## Ac2O2Te (#139), temperature: 300, carriers: holes, doping: 19
AMSET in r2SCAN with spin-orbit coupling results
μh (AMSET, 300 K): 18 cm²/Vs
p-type Seebeck coefficient S (10¹⁹ cm⁻³, 300 K, AMSET): 265 μV K⁻¹
peak thermoelectric power factor (PF) for holes calculated with AMSET at room temperature: 7.9 μW/(cm K²)